Simulation summary

With r²SCAN, we obtain for MgGa in I41/a a shortest Ga–Ga distance of 2.63 Å and a shortest Mg–Ga bond length of 2.80 Å. With r²SCAN, we obtain for SrAg2As2 in P4/nmm a shortest Ag–As bond length of 2.55 Å and a shortest Sr–As bond length of 3.36 Å. Calculations on SrBi2Ta2O9 (strontium bismuth tantalum oxide) in I4/mmm with r²SCAN yield a shortest Ta–O bond length of 1.88 Å, a shortest Bi–O bond length of 2.30 Å and a shortest Sr–O bond length of 2.73 Å. Calculations on C13H12Cl2N4OPb in P-1 with r²SCAN+rVV10 yield a shortest N–H bond length of 1.03 Å, a shortest C–H bond length of 1.08 Å, a shortest C–O bond length of 1.24 Å, a shortest C–N bond length of 1.29 Å, a shortest C–C distance of 1.38 Å and a shortest H–Cl bond length of 2.27 Å. Calculations on anti-Ruddlesden–Popper Ba4As2O with r²SCAN+rVV10 yield a shortest Ba–O bond length of 2.57 Å and a shortest Ba–As bond length of 3.26 Å. With r²SCAN, we obtain for ScNi2Si2 in I4/mmm a shortest Ni–Si bond length of 2.26 Å and a shortest Sc–Si bond length of 2.92 Å. Calculations on ordered BaHf0.5Zr0.5O3 in Fm-3m with r²SCAN yield a shortest Hf–O bond length of 2.09 Å, a shortest Zr–O bond length of 2.10 Å and a shortest Ba–O bond length of 2.96 Å. With r²SCAN+rVV10, we obtain for RbK2GaSb2 in Ibam a shortest Ga–Sb bond length of 2.75 Å, a shortest K–Sb bond length of 3.41 Å and a shortest Rb–Rb distance of 3.64 Å. With r²SCAN, we obtain for CuP2TeO8 in P21/m a shortest P–O bond length of 1.50 Å, a shortest Cu–O bond length of 1.87 Å and a shortest Te–O bond length of 1.90 Å. Calculations on Y3Co2Si3 in Cmcm with r²SCAN yield a shortest Co–Si bond length of 2.34 Å and a shortest Y–Si bond length of 2.88 Å. With r²SCAN, we obtain for Ca2MgCu3 in P63/mmc a shortest Cu–Cu distance of 2.61 Å, a shortest Mg–Cu bond length of 2.75 Å and a shortest Ca–Cu bond length of 3.10 Å. Calculations on CeIn3Cl6 in P21/c with r²SCAN+U yield a shortest Ce–Cl bond length of 2.76 Å and a shortest In–Cl bond length of 2.99 Å. With r²SCAN+rVV10, we obtain for ordered La3SbTe0.5S1.5 in C2/m a shortest La–S bond length of 2.96 Å, a shortest La–Sb bond length of 3.19 Å and a shortest La–Te bond length of 3.23 Å. With r²SCAN, we obtain for TiAu6Al in C2/m a shortest Au–Al bond length of 2.70 Å and a shortest Ti–Au bond length of 2.77 Å. Calculations on LiBaScBr6 in P-31c with r²SCAN+rVV10 yield a shortest Sc–Br bond length of 2.65 Å, a shortest Li–Br bond length of 2.71 Å and a shortest Ba–Br bond length of 3.20 Å. With r²SCAN+rVV10, we obtain for AgScTe2 in R-3m a shortest Sc–Te bond length of 2.94 Å and a shortest Ag–Te bond length of 3.01 Å. With r²SCAN, we obtain for W2Rh9Zn in P4/mmm a shortest W–Rh bond length of 2.61 Å, a shortest Rh–Rh distance of 2.68 Å and a shortest Rh–Zn bond length of 2.71 Å. Calculations on YPdF6 in P-1 with r²SCAN yield a shortest Pd–F bond length of 1.96 Å and a shortest Y–F bond length of 2.14 Å. Calculations on LaMg2Al in Cmcm with r²SCAN yield a shortest Mg–Mg distance of 2.90 Å, a shortest Mg–Al bond length of 2.92 Å and a shortest La–Al bond length of 3.27 Å. Calculations on Nb4ZnC2P in P-6m2 with r²SCAN yield a shortest Nb–C bond length of 2.17 Å, a shortest Nb–P bond length of 2.54 Å and a shortest Nb–Zn bond length of 2.85 Å. Calculations on Cs2DyNp3O12 in R-3m with r²SCAN yield a shortest Np–O bond length of 1.92 Å, a shortest Dy–O bond length of 2.25 Å and a shortest Cs–O bond length of 3.41 Å. Calculations on RhPd9Cu2 in P4/mmm with r²SCAN yield a shortest Pd–Cu bond length of 2.71 Å, a shortest Pd–Pd distance of 2.72 Å and a shortest Rh–Pd bond length of 2.73 Å. Calculations on C10H18CuN6S2 in P-1 with r²SCAN+rVV10 yield a shortest C–H bond length of 1.09 Å, a shortest C–N bond length of 1.30 Å, a shortest C–S bond length of 1.76 Å and a shortest Cu–N bond length of 1.95 Å. With r²SCAN, we obtain for Rh6Ga5 in Immm a shortest Rh–Ga bond length of 2.51 Å.